Crystal, Symmetry, Method, Result
K₂CrO₄, C2/m, r²SCAN, conventional cell volume (28 atoms) 465.4 Å³
BiRh₂Te₃, P3̄m1, r²SCAN+D4, cell volume V 294.4 Å³; number of atoms in the cell 12; volume per atom 24.53 Å³
PbHgS₂, I4̄2d, r²SCAN, unit cell volume 432.2 Å³; number of formula units Z 4
VNi₂Ir, I4̄m2, r²SCAN, cell volume V (8 atoms) 95.84 Å³
MgZn₄SeTe₄, Imm2, r²SCAN, unit cell volume 566.4 Å³; number of formula units Z 2
Ti4PtAg, P4/mmm, MACE-MPA-0 (machine-learned potential), cell volume V 99.87 Å³; number of formula units Z 1
SnPb₃S₄, Cmmm, SevenNet-l3i5 (machine-learned potential), cell volume V 425.1 Å³; number of atoms in the cell 16; volume per atom 26.57 Å³
CsAuF6, R-3, r²SCAN+rVV10, volume of the unit cell (hexagonal axes) 403.2 Å³; number of atoms in the cell 24; volume per atom 16.80 Å³
SnSiGe2, Fmm2, SOGGA, unit cell volume 414.6 Å³; number of formula units Z 4; volume per atom 25.91 Å³
Pb₂Zn₂S₃Te, Pm, SCAN+rVV10, unit-cell volume (8 atoms) 207.2 Å³; volume per atom 25.89 Å³
EuLiSF, P4/nmm, GGA-PBEsol, cell volume V 131.1 Å³; number of atoms in the cell 8
altaite (PbTe), -, LDA, volume of the conventional unit cell (Z = 4) 257.7 Å³; volume per atom 32.22 Å³
antiperovskite Ca₃SnO, Pm3̄m, r²SCAN, cell volume (5 atoms) 112.4 Å³
C15 GdIr₂, -, PBE+D3, cell volume V 427.2 Å³; number of formula units Z 8
Cu₂ZnI₄, P4̄2m, LDA, unit-cell volume (Z = 1) 199.4 Å³; volume per atom 28.49 Å³
V₁₅Cr, Cmmm, r²SCAN, unit cell volume (Z = 2) 420.6 Å³
Hf₃ZrC, Pm3̄m, MACE-MPA-0 (machine-learned potential), conventional cell volume (5 atoms) 94.84 Å³
Mg2AgGaS4, I-42m, SevenNet-l3i5 (machine-learned potential), unit-cell volume 360.9 Å³; number of formula units Z 2; volume per atom 22.56 Å³
Pd₁₀ZnCd, P4/mmm, GGA-PBEsol, unit cell volume 176.9 Å³; number of atoms in the cell 12
tetragonal MoO₂, -, MACE-MPA-0 (machine-learned potential), volume of the unit cell (Z = 2) 73.18 Å³
FeOF, P21, r²SCAN+U, unit cell volume (Z = 6) 199.4 Å³
KHgAs, P6₃/mmc, LDA, unit cell volume 165.8 Å³; number of atoms in the cell 6
Li₂Cd₂SbP, R3m, r²SCAN, unit cell volume (hexagonal axes) 392.6 Å³; number of formula units Z 3
MnAs₂O₆, P3̄1m, r²SCAN+U+rVV10, volume of the unit cell (9 atoms) 93.42 Å³; volume per atom 10.38 Å³